First-principles data

Task: estimate the r²SCAN result for cubic Ni₂WV₃N [Fd3̄m].
Answer: unit cell volume 1304 Å³ and number of atoms in the cell 112

Task: estimate the MACE-MPA-0 (machine-learned potential) result for Mn6ZnSnN2 [P4/mmm].
Answer: unit cell volume 117.7 Å³, number of formula units Z 1 and volume per atom 11.77 Å³

Task: estimate the r²SCAN result for trigonal AuAg₂Ni₉C₃ [P3̄m1] (remark: doubtful).
Answer: unit cell volume (15 atoms) 165.7 Å³

Task: estimate the r²SCAN result for monoclinic Bi₂SnPd₈ [C2/m].
Answer: unit cell volume 383.0 Å³ and number of formula units Z 2